DFT results

formula, space group, theory, magnetic moment [μB/atom]
GaAl₃O₆ (gallium aluminum oxide), Pc, r2SCAN, 0.00